Computed values

According to HSE06 hybrid DFT, a (0001) slab of MgSiTeO6 [P-31c, trigonal] (half a layer of Mg termination above 3 O, from the bulk band edges) has an E_vac − E_CBM of 2.47 eV. At the r2SCAN+U level, a (11-1) slab of SrV(PO4)2 [C2/m, monoclinic] (O termination above half a layer of Sr and PO, from the bulk band edges) shows an E_vac − E_CBM of 5.35 eV. According to r2SCAN meta-GGA, the (110) surface of Ba3BiRuIrO9 [Cc] (ending in half a plane of Ba2Bi2 over O, 2 O and 2 O, from the bulk band edges) has an E_vac − E_CBM of 2.57 eV. At the r2SCAN meta-GGA level, a (11-20) slab of CdTiTeO6 [P312, trigonal] (7.7 Å thin film) shows an E_vac − E_CBM of 5.32 eV. According to r2SCAN meta-GGA, a (11-1) slab of Cs3NpO4(OH)2·3H2O [C2/c, monoclinic] (H termination above 2 Cs, CsO2, O, OH, 2 H, O3H, H, H and O2H, from the bulk band edges) has an E_vac − E_CBM of 3.01 eV. At the HSE06+D3(BJ) level, an atomically thin sheet of InGaSSe2 (bilayer, 180° twist, Se on top of In) (remark: doubtful: the run may have ended in a false, metastable or unconverged electronic or spin state) shows an E_vac − E_CBM of 3.93 eV. At the r2SCAN+rVV10 level, a (101) slab of CuInGa4Se8 [P-42m, tetragonal] (Se termination above Se and Ga, from the bulk band edges) shows an E_vac − E_CBM of 4.76 eV. According to r2SCAN meta-GGA, a (10-1) slab of Sr2RhSbO6 [P2_1/c, monoclinic] (2 O termination above O, from the bulk band edges) has an E_vac − E_CBM of 4.12 eV. At the r2SCAN meta-GGA level, the (010) surface of monoclinic Ga2S3 [Cc] (ending in Ga over GaS3, from the bulk band edges) shows an E_vac − E_CBM of 3.92 eV. According to r2SCAN+rVV10, a (11-20) slab of YInTeSe [R3m, rhombohedral] (YInTeSe termination above YInTeSe, from the bulk band edges) has an E_vac − E_CBM of 3.22 eV. According to DFT (PBEsol), a (001) slab of KInSe [Cmcm, orthorhombic] (13.0 Å thin film) has an E_vac − E_CBM of 2.90 eV. At the r2SCAN+rVV10 level, a (021) slab of Cu2SiTe3 [Cc, monoclinic] (Cu termination above Te, Cu, Te and Cu, from the bulk band edges) shows an E_vac − E_CBM of 4.45 eV. According to PBEsol+D3(BJ), a (110) slab of Sn5S6 [C2/m, monoclinic] (11.8 Å thin film) (remark: doubtful: the cells may differ in a second way, such as a distortion that only some of them made, so their differences needn't come from the stated change) has an E_vac − E_CBM of 4.34 eV. According to r2SCAN meta-GGA, a (001) slab of chalcopyrite zinc silicon phosphide (half a layer of P termination above ZnSi, from the bulk band edges) has an E_vac − E_CBM of 4.36 eV. According to HSE06 hybrid DFT, a (0001) slab of Sr3MgTa2O9 (strontium magnesium tantalate) [P-3m1, trigonal] (half a layer of Mg termination above SrO3, from the bulk band edges) has an E_vac − E_CBM of 0.12 eV. At the HSE06 hybrid DFT level, a (110) slab of BeSiAsP [Cc, monoclinic] (half a layer of As termination above Be, from the bulk band edges) shows an E_vac − E_CBM of 3.60 eV. At the HISS level, a (100) slab of InGaS2 [C2/c, monoclinic] (11.7 Å thin film) shows an E_vac − E_CBM of 5.04 eV. At the HSE06 hybrid DFT level, a (131) slab of Ni5O6 [C2/m, monoclinic] (O termination above Ni5O4, from the bulk band edges) shows an E_vac − E_CBM of 4.58 eV. At the r2SCAN+rVV10 level, a (001) slab of monoclinic MnSb2S4 [C2/m, monoclinic] (S termination above Sb, from the bulk band edges) shows an E_vac − E_CBM of 3.66 eV. At the HSE06 hybrid DFT level, a (211) slab of CrN (chromium nitride) [Immm, orthorhombic] (N termination above Cr, from the bulk band edges) shows an E_vac − E_CBM of 3.97 eV. According to HSE06 hybrid DFT, a (02-21) slab of Ag3CuO2 [R-3m, rhombohedral] (O termination above Ag3Cu, from the bulk band edges) has an E_vac − E_CBM of 4.60 eV. According to HSE06 hybrid DFT, a (001) slab of Ga4Sb3As [I-42m, tetragonal] (half a layer of Sb termination above 2 Ga, from the bulk band edges) has an E_vac − E_CBM of 4.08 eV. At the r2SCAN meta-GGA level, the (010) surface of Na2CN2 [C2/m] (ending in Na2CN2 over Na2CN2, from the bulk band edges) shows an E_vac − E_CBM of 0.80 eV. At the AM05 level, the (110) surface of In2TeS [Pmn21] (6.3 Å film) shows an E_vac − E_CBM of 3.65 eV. At the r2SCAN meta-GGA level, a (011) slab of Sn4(C2O4)(PO4)2 [P2_1/c, monoclinic] (O termination above SnO, P and SnO, from the bulk band edges) shows an E_vac − E_CBM of 4.19 eV. At the HSE06 hybrid DFT level, a (10-14) slab of MgIn2N2 [R-3m, rhombohedral] (In termination above N, from the bulk band edges) shows an E_vac − E_CBM of 3.20 eV. At the r2SCAN meta-GGA level, a (10-11) slab of skutterudite Co2Ge3S3 [R-3, rhombohedral] (GeS2 termination above Ge, from the bulk band edges) shows an E_vac − E_CBM of 3.97 eV. According to HSE06 hybrid DFT, a (10-11) slab of SrBi2SnS6 [R3, rhombohedral] (half a layer of S termination above Sn, from the bulk band edges) has an E_vac − E_CBM of 4.57 eV. According to GAM, a (100) slab of Pb3Sn2Se5 [Immm, orthorhombic] (8.5 Å thin film) has an E_vac − E_CBM of 3.43 eV. According to HSE06 hybrid DFT, a (11-20) slab of HgO (mercuric oxide) [P3_221, trigonal] (HgO2 termination above 2 Hg, from the bulk band edges) has an E_vac − E_CBM of 4.61 eV. At the HSE06 hybrid DFT level, a (101) slab of AgCuAl2Te4 [I-4, tetragonal] (Te termination above Al, from the bulk band edges) shows an E_vac − E_CBM of 3.43 eV. According to HSE06 hybrid DFT, a (010) slab of H-type lanthanum disilicate (O termination above SiO, from the bulk band edges) has an E_vac − E_CBM of 1.10 eV.